At the r2SCAN meta-GGA level, CaPdZn in Pnma shows a net magnetization of 0.00 Bohr magnetons per atom.
At the r2SCAN meta-GGA level, Zr3CuGa3 in C2/m shows a net magnetization of 0.07 Bohr magnetons per atom.